Simulation summary

| Formula | Symmetry | experiment | Functional | Remark | Result |
|---|---|---|---|---|---|
| amorphous Al73Si22Ba5 oxide | - | - | r2SCAN+rVV10 | a learned potential made the glass | mass density (ρ) 3.075 g cm⁻³; Young's modulus 110.753 GPa; mean coordination of the cations 4.589; average bond distance 1.867 angstrom; formation energy E_f -3.162 eV per atom |
| amorphous Al89Nb11 oxide | - | - | r2SCAN+rVV10 | a learned potential made the glass | mass density (ρ) 3.474 g cm⁻³; Young's modulus 153.820 GPa; mean coordination of the cations 4.737; average bond distance 1.834 angstrom; formation energy E_f -3.174 eV per atom |
| amorphous Sn66Si20Mg14 oxide | - | - | r2SCAN+rVV10 | a learned potential made the glass | mass density (ρ) 5.34 g cm⁻³ |
| amorphous La38Ti33Zr29 oxide | - | - | r2SCAN+rVV10 | a learned potential made the glass | mass density (ρ) 5.32 g cm⁻³ |
| CeFeGa2 | Cmcm, orthorhombic | - | DFT (r2SCAN) | - | calculated density 7.750 g cm⁻³; average nearest-neighbor distance 2.540 angstrom; lattice constant a 3.731 angstrom; lattice parameter b 18.80 angstrom; unit-cell parameter c 4.097 angstrom; mean distance between the Ga site and its first-shell neighbors 2.499 angstrom |
| Sn | Cmmm, orthorhombic | Sn (I41/amd): cohesive energy = 301.2 kJ/mol, or 3.122 eV per atom (sublimation enthalpy at 298 K); Sn (white (β), I41/amd): density = 7.28 g/cm³ (298 K) | r2SCAN+rVV10 | - | calculated density 7.12 g cm⁻³; atomisation energy per atom 3.37 eV per atom; total density of states (TDOS) at EF 0.482 per eV per atom |
| wurtzite MgTe | - | density = 3.85 g/cm³ (wurtzite); MgTe (phase not stated): cohesive energy = 2.86 eV per atom (heats of formation) | r2SCAN+rVV10 | - | calculated density 3.77 g cm⁻³; energy above the convex hull of competing phases -493 meV per atom; atomisation energy per atom 3.19 eV per atom |
| Gd2FeCrO6 | P21/c, monoclinic | - | r2SCAN+U | - | calculated density 7.57 g cm⁻³; energy above the convex hull of competing phases 7 meV per atom |
| W2OsN | P-6m2, hexagonal | - | DFT (r2SCAN) | - | calculated density 18.91 g cm⁻³; energy above the convex hull of competing phases -38 meV per atom; atomisation energy per atom 7.51 eV per atom; total density of states (TDOS) at EF 0.34 per eV per atom |
| Mo3O7F2 | Amm2 | - | DFT (PBEsol) | - | calculated density 4.33 g cm⁻³; energy above the convex hull of competing phases -25 meV per atom; total density of states (TDOS) at EF 0.17 per eV per atom |
| BaZrGeO5 | C2/c, monoclinic | - | DFT (r2SCAN) | elastically unstable | calculated density 5.26 g cm⁻³ |
| SiTe2 | I-42d, tetragonal | SiTe2 (phase not stated): density = 4.39 g/cm³ | DFT (r2SCAN) | - | calculated density 4.53 g cm⁻³; energy above the convex hull of competing phases 7 meV per atom; atomisation energy per atom 3.17 eV per atom |
| InCl | I-42m, tetragonal | InCl (P213): density = 4180 kg/m³, or 4.18 g/cm³ (298 K), cohesive energy = 2.95 eV per atom | r2SCAN+rVV10 | - | calculated density 4.45 g cm⁻³; energy above the convex hull of competing phases 29 meV per atom; atomisation energy per atom 2.96 eV per atom |
| amorphous Al15.2Hf14.8Zr10O34.8N25.2 | - | - | r2SCAN+rVV10 | a learned potential made the glass | mass density (ρ) 6.654 g cm⁻³; Young's modulus 160.695 GPa; mean coordination of the cations 5.380; average bond distance 2.057 angstrom; formation energy E_f -2.646 eV per atom |
| Mg2IrSn | P63/mmc, hexagonal | - | DFT (r2SCAN) | - | calculated density 7.79 g cm⁻³; energy above the convex hull of competing phases -93 meV per atom; atomisation energy per atom 3.90 eV per atom; total density of states (TDOS) at EF 0.37 per eV per atom |
| pyrite-type PdS2 | Pa-3, cubic | PdS2 (Pbca): density = 4.75 g/cm³ | DFT (r2SCAN) | elastically unstable | calculated density 5.44 g cm⁻³ |
| Na16W7TeO32 | P-43m | - | DFT (r2SCAN) | - | calculated density 5.06 g cm⁻³; energy above the convex hull of competing phases 9 meV per atom; atomisation energy per atom 5.20 eV per atom |
| amorphous Hf30.7La3.8O62.2N3.3 | - | - | r2SCAN+rVV10 | a learned potential made the glass | mass density (ρ) 9.170 g cm⁻³; Young's modulus 144.602 GPa; mean coordination of the cations 6.440; average bond distance 2.160 angstrom; formation energy E_f -3.631 eV per atom |
| Ti3WC4 | I4/mmm, tetragonal | - | DFT (r2SCAN) | - | calculated density 7.71 g cm⁻³; energy above the convex hull of competing phases 15 meV per atom; atomisation energy per atom 7.35 eV per atom; total density of states (TDOS) at EF 0.27 per eV per atom |
| Mg2RhCuSb2 | I-42d, tetragonal | - | r2SCAN+rVV10 | - | calculated density 6.49 g cm⁻³; energy above the convex hull of competing phases 7 meV per atom; atomisation energy per atom 3.65 eV per atom; total density of states (TDOS) at EF 0.39 per eV per atom |
| SrCa3Al2Si6 | P-3m1, trigonal | - | DFT (r2SCAN) | - | calculated density 2.68 g cm⁻³; energy above the convex hull of competing phases 68 meV per atom; atomisation energy per atom 4.00 eV per atom; total density of states (TDOS) at EF 0.32 per eV per atom |
| amorphous Si23.1Li11.2Al5.6O60.2 | - | - | r2SCAN+rVV10 | a learned potential made the glass | mass density (ρ) 2.372 g cm⁻³; Young's modulus 69.594 GPa; mean coordination of the cations 3.962; average bond distance 1.751 angstrom; formation energy E_f -2.912 eV per atom |
| InGa3As2P2 | Amm2 | - | DFT (r2SCAN) | - | calculated density 4.871 g cm⁻³; average nearest-neighbor distance 2.426 angstrom; lattice constant a 3.998 angstrom; lattice parameter b 8.036 angstrom; unit-cell parameter c 11.37 angstrom; P-site bond length averaged over the 4 nearest neighbours 2.429 angstrom |
| amorphous W9.9Ti4.8Te15.3O70 | - | - | r2SCAN+rVV10 | a learned potential made the glass | mass density (ρ) 5.657 g cm⁻³; Young's modulus 49.126 GPa; mean coordination of the cations 4.740; average bond distance 1.921 angstrom; formation energy E_f -1.861 eV per atom |
| C15 CaNi2 | Fd-3m, cubic | - | DFT (r2SCAN) | - | calculated density 5.80 g cm⁻³; energy above the convex hull of competing phases -4 meV per atom; atomisation energy per atom 3.92 eV per atom; total density of states (TDOS) at EF 0.74 per eV per atom |
| amorphous Ge36Sb18Si15Se31 | - | - | r2SCAN+rVV10 | a learned potential made the glass | mass density (ρ) 4.69 g cm⁻³ |
| Cd4AsP3 | P21 | - | r2SCAN+rVV10 | - | calculated density 5.88 g cm⁻³; energy above the convex hull of competing phases 25 meV per atom; atomisation energy per atom 2.50 eV per atom |
| NbB | R-3m, rhombohedral | NbB (Cmcm): density = 7.5 g/cm³ | DFT (r2SCAN) | - | calculated density 7.26 g cm⁻³; energy above the convex hull of competing phases 196 meV per atom; atomisation energy per atom 6.97 eV per atom; total density of states (TDOS) at EF 0.29 per eV per atom |
| NaRuO2 | C2/m, monoclinic | - | SCAN | - | calculated density 6.07 g cm⁻³; total density of states (TDOS) at EF 0.09 per eV per atom |
| ZrPt5Ag2 | I4/mmm, tetragonal | - | DFT (r2SCAN) | - | calculated density 16.31 g cm⁻³; average nearest-neighbor distance 2.818 angstrom; lattice constant a 4.041 angstrom; unit-cell parameter c 15.99 angstrom; Pt-site bond length averaged over the 12 nearest neighbours 2.842 angstrom |
| ZrV2Ru3 | P4/mmm | - | DFT (r2SCAN) | - | calculated density 9.305 g cm⁻³; average nearest-neighbor distance 2.597 angstrom; lattice constant a 2.979 angstrom; unit-cell parameter c 9.982 angstrom; V-site bond length averaged over the 8 nearest neighbours 2.562 angstrom |
| KY2ThSb2Te2 | P63/mmc, hexagonal | - | r2SCAN+rVV10 | - | calculated density 5.99 g cm⁻³; energy above the convex hull of competing phases 18 meV per atom; atomisation energy per atom 4.76 eV per atom; total density of states (TDOS) at EF 0.23 per eV per atom |